Task: estimate the VASP (PBE, half hole) result for Cl–Si(O)(O)–O–Si(NH)–H dimers at +1% strain.
Answer: O 1s shift -0.30 eV and Si 2p shift of the right atom 1.28 eV

Task: estimate the VASP (PBE, half hole) result for the dimerized H2P–Si(O)(O)–Si–H surface strained by +0.5%.
Answer: O 1s shift -0.79 eV and Si 2p shift of the left atom 2.32 eV

Q: What does Quantum ESPRESSO (PBE, equivalent core) give for F–Si(O)(O)–O–Si–NH2 dimers at +0.5% strain?
A: The O 1s shift is 0.13 eV and the Si 2p shift of the right atom is 1.70 eV.

Task: estimate the r2SCAN ΔSCF with a full core hole result for H2N–Si–O–Si(CH2)–NH2 dimers at +2% strain.
Answer: O 1s shift -0.60 eV and Si 2p shift of the right atom 1.51 eV